First-principles data

- CCoGaMo [P-6m2]: DFT (PBEsol) unit-cell volume (8 atoms) 93.04 Å³
- Eu2Ge2OS6Zn [P-42_1m]: revPBE unit cell volume (Z = 2) 571.4 Å³